At the r2SCAN level, Sc3ZrFe8 [R3m] shows a mean Bader charge on scandium atoms of 1.42 e, a mean Bader charge on zirconium atoms of 1.29 e and a mean Bader charge on iron atoms of -0.69 e. According to r2SCAN, Mg3Ag3Zn2Ga [P-62m] has a mean Bader charge on magnesium atoms of 1.54 e, a mean Bader charge on silver atoms of -0.84 e, a mean Bader charge on zinc atoms of -0.33 e and a mean Bader charge on gallium atoms of -1.45 e. At the r2SCAN level, Ag2InBSe4 [I-4] shows a mean Bader charge on silver atoms of 0.34 e, a mean Bader charge on indium atoms of 1.12 e, a mean Bader charge on boron atoms of 0.85 e and a mean Bader charge on selenium atoms of -0.66 e. At the r2SCAN+U level, Ag2NiGaF7 weberite shows a mean Bader charge on silver atoms of 0.81 e, a mean Bader charge on nickel atoms of 1.52 e, a mean Bader charge on gallium atoms of 2.21 e and a mean Bader charge on fluorine atoms of -0.76 e. At the r2SCAN level, Ti3CoRh2 [P4/mmm, #123] shows a mean Bader charge on titanium atoms of 1.40 e, a mean Bader charge on cobalt atoms of -1.22 e and a mean Bader charge on rhodium atoms of -1.49 e. According to r2SCAN, V2Ir3Al [P4/mmm] has a mean Bader charge on vanadium atoms of 1.26 e, a mean Bader charge on iridium atoms of -1.58 e and a mean Bader charge on aluminum atoms of 2.24 e. At the r2SCAN+rVV10 level, C15H8N2OS [P21, #4] shows a mean Bader charge on carbon atoms of 0.18 e, a mean Bader charge on hydrogen atoms of 0.09 e, a mean Bader charge on oxygen atoms of -1.16 e, a mean Bader charge on nitrogen atoms of -1.26 e and a mean Bader charge on sulfur atoms of 0.28 e. According to r2SCAN, ScTi2Ta [P4/mmm, #123] has a mean Bader charge on scandium atoms of 1.10 e, a mean Bader charge on titanium atoms of 0.20 e and a mean Bader charge on tantalum atoms of -1.51 e. At the r2SCAN level, AcRhRuO6 [P312, #149] shows a mean Bader charge on rhodium atoms of 1.63 e, a mean Bader charge on actinium atoms of 2.42 e, a mean Bader charge on ruthenium atoms of 2.12 e and a mean Bader charge on oxygen atoms of -1.03 e. According to r2SCAN+rVV10, C6H4CuN5 [P-1, #2] has a mean Bader charge on copper atoms of 0.79 e, a mean Bader charge on carbon atoms of 0.35 e, a mean Bader charge on nitrogen atoms of -0.65 e and a mean Bader charge on hydrogen atoms of 0.08 e. At the r2SCAN+rVV10 level, Ti2N2BrCl [Pmm2] shows a mean Bader charge on titanium atoms of 2.07 e, a mean Bader charge on nitrogen atoms of -1.49 e, a mean Bader charge on bromine atoms of -0.54 e and a mean Bader charge on chlorine atoms of -0.63 e. According to r2SCAN+rVV10, KTlSiTe2S [C2/m, #12] has a mean Bader charge on potassium atoms of 0.82 e, a mean Bader charge on thallium atoms of 0.45 e, a mean Bader charge on silicon atoms of 1.69 e, a mean Bader charge on tellurium atoms of -0.77 e and a mean Bader charge on sulfur atoms of -1.41 e.